Simulation summary

TiN(100)/TaB(001); r2SCAN+rVV10; work of separation W_sep 2.32 J/m²; shortest interatomic distance across the interface 2.19 Å; Φ(TiN) − Φ(TaB) -0.863 eV